* DyFeGe2O7 in C2/m: r2SCAN+U total magnetic moment without the 4f contribution 0.00 μB per formula unit
* Er5Si4 in P21/c: r²SCAN total magnetic moment without the 4f contribution 0.32 μB per formula unit, μ₀M (excl. 4f moments) 0.019 T, spin polarization P at E_F (%, excl. 4f moments) 18